First-principles data

When orthorhombic Al3WV12 [Pmmm] is calculated with r²SCAN, the n(V 3d) per atom summed over filled states is 4.0, the V 3d-band center vs. E_F (occupied states) is -1.44 eV, the n(W 5d) per atom summed over filled states is 5.1, the W 5d-band center vs. E_F (occupied states) is -2.31 eV, the n(Al 3p) per atom summed over filled states is 2.6 and the Al 3p-band center vs. E_F (occupied states) is -2.61 eV.
We ran r2SCAN+rVV10 on Ra3SrTe4 [Cmmm] and found that its n(Te 5s) per atom summed over filled states is 1.9, its occupied Te 5s band centre relative to the VBM is -9.28 eV, its n(Te 5p) per atom summed over filled states is 5.4 and its occupied Te 5p band centre relative to the VBM is -0.92 eV.
When tetragonal ordered Hf2.5Ti0.5In2 [P4/mmm] is calculated with r²SCAN, the n(In 5p) per atom summed over filled states is 2.3 and the In 5p-band center vs. E_F (occupied states) is -3.16 eV.
We ran r2SCAN+rVV10 on C6H4Cl2N2Ni [Pnma] and found that its n(Ni 3d) per atom summed over filled states is 8.3, its occupied Ni 3d band centre relative to the VBM is -1.71 eV, its n(C 2p) per atom summed over filled states is 2.6, its occupied C 2p band centre relative to the VBM is -5.20 eV, its n(N 2p) per atom summed over filled states is 3.4 and its occupied N 2p band centre relative to the VBM is -3.79 eV.